r²SCAN+rVV10 with HSE06 band edges predicts that the cubic Ge(110)/B3 BeTe(110) heterojunction (remark: this method missed its lab check) has a conduction band discontinuity ΔE$_{c}$ (positive if higher in Ge) of -0.60 eV.

HSE06 gives I-42d CuGaS2(110) on F-43m GaP(110) (remark: this method missed its lab check) a conduction band discontinuity ΔE$_{c}$ (positive if higher in CuGaS$_{2}$) of -0.17 eV.

HSE06 predicts that the cubic GaP(110)/cubic AlAs(110) heterojunction (remark: this method missed its lab check) has a conduction band discontinuity ΔE$_{c}$ (positive if higher in GaP) of 0.17 eV.

r²SCAN+rVV10 gives the cubic CdSe(100)/cubic InAs(100) heterojunction, coincidence cell 3 (remark: this method missed its lab check) a conduction band discontinuity ΔE$_{c}$ (positive if higher in CdSe) of 0.43 eV.

r²SCAN+rVV10 with dielectric-dependent hybrid r²SCAN band edges gives F-43m GaP(110) on F-43m ZnS(110) (remark: this method missed its lab check) a conduction band discontinuity ΔE$_{c}$ (positive if higher in GaP) of -0.30 eV.

r²SCAN+rVV10 with HSE06 band edges predicts that the orthorhombic ZnGeN$_{2}$(100)/hexagonal GaN(10$\bar{1}$0) heterojunction (remark: this method missed its lab check) has a conduction band discontinuity ΔE$_{c}$ (positive if higher in ZnGeN$_{2}$) of -0.02 eV.

r²SCAN+rVV10 predicts that the tetragonal ZnSnP$_{2}$(101)/tetragonal CuInS$_{2}$(101) heterojunction, coincidence cell 2 (remark: this method missed its lab check) has a conduction band discontinuity ΔE$_{c}$ (positive if higher in ZnSnP$_{2}$) of 0.96 eV.

r²SCAN+rVV10 with dielectric-dependent hybrid r²SCAN band edges predicts that the cubic AlAs(110)/cubic AlP(110) heterojunction (remark: this method missed its lab check) has a conduction band discontinuity ΔE$_{c}$ (positive if higher in AlAs) of 0.39 eV.

r²SCAN+rVV10 with HSE06 band edges predicts that the cubic CdS(110)/B3 BeTe(110) heterojunction (remark: this method missed its lab check) has a conduction band discontinuity ΔE$_{c}$ (positive if higher in CdS) of -1.64 eV.